r2SCAN gives AgHf2Sc2 (I4/mmm) an unsigned quadrupole coupling constant (QCC) of Hf of 141 MHz, a position of the highest-frequency peak in the hafnium NQR spectrum of 30.1 MHz, a Vzz(Ag) of -1.99 ×10²¹ V/m² and an EFG asymmetry parameter η at the Ag site of 0.00.